DFT results

| Crystal | Space group | Case | experimental value | Method | Result |
|---|---|---|---|---|---|
| cubic HgCs₂Te | Fm3̄m | - | - | r2SCAN | density 5.42 g/cm³; energy above competing phases 5 meV/atom; cohesive energy 1.95 eV/atom |
| LiNbWO6 | P-421m | - | - | r2SCAN | density 6.20 g/cm³; energy above competing phases 4 meV/atom; cohesive energy 6.25 eV/atom |
| CdTe | - | under uniaxial strain of -1.5% in the [001] direction | unstrained CdTe (F-43m): density = 5.85 g/cm³ (polycrystal, hot-pressed) | PBEsol | density 5.818 g/cm³; mean distance to the nearest neighbour 2.813 Å; shortest distance from Cd to its first shell of neighbours 2.813 Å; longest distance from Cd to its first shell of neighbours 2.813 Å; mean transverse strain 0.612 % |
| Li4MgGeO4 | C2/m | - | - | PBEsol | density 3.371 g/cm³; mean distance to the nearest neighbour 1.970 Å; lattice constant a 11.35 Å; lattice constant b 3.023 Å; lattice constant c 5.601 Å; β of the conventional cell 104.8 ° |
| rhombohedral ordered In₀.₅Al₀.₅As | R3m | - | - | r²SCAN+rVV10 | density 4.79 g/cm³; energy above competing phases 25 meV/atom; cohesive energy 3.59 eV/atom |
| CsAgCl2 | Pa-3 | - | - | r2SCAN | density 3.40 g/cm³; cohesive energy 2.93 eV/atom |
| CaCu5-type Ni₅La | - | - | density = 8.3 g/cm³ (298 K, as-cast) | r2SCAN | density 8.56 g/cm³; cohesive energy 4.77 eV/atom; states at Fermi level 0.697 per eV per atom |
| tetragonal RhThSi₃ | I4mm | - | - | r2SCAN | density 7.93 g/cm³; energy above competing phases -11 meV/atom; cohesive energy 5.90 eV/atom; states at Fermi level 0.31 per eV per atom |
| V2CH2 | P-3m1 | - | - | r2SCAN | density 5.27 g/cm³; cohesive energy 4.77 eV/atom; states at Fermi level 0.53 per eV per atom |
| rhombohedral SnSb₄ | R3̄m | - | - | r²SCAN+rVV10 | density 6.98 g/cm³; cohesive energy 2.90 eV/atom; states at Fermi level 0.476 per eV per atom |
| Lu3AuN | Pm-3m | - | - | PBE | density 12.31 g/cm³; energy above competing phases 105 meV/atom; cohesive energy 5.16 eV/atom; states at Fermi level 1.06 per eV per atom |
| tetragonal CrF₂ | P4₂/mnm | - | CrF2 (P21/c): density = 3.79 g/cm³ (298 K), cohesive energy = 4.75 eV per atom (heats of formation) | r2SCAN | density 3.60 g/cm³; energy above competing phases 104 meV/atom; cohesive energy 4.40 eV/atom |